First-principles data

When monoclinic N2TeSe2 (space group C2/m) is calculated with r2SCAN+SOC, the spin splitting ΔEVB is 0.00 meV, the valence-band linear Rashba/Dresselhaus spin-splitting coefficient is 0.00 eV Å, the spin-orbit-induced spin splitting in the conduction band is 0.00 meV and the spin-splitting coefficient α for conduction electrons is 0.00 eV Å.